First-principles data

compound, space group, theory, shear modulus [GPa], Young's modulus [GPa], Poisson ratio, density [g/cm³], hydrostatic bulk modulus [GPa], universal anisotropy index
orthorhombic Cl₂ORu, No. 71, r²SCAN+rVV10, 37.6, 91.8, 0.22, 4.30, 28.5, 8.6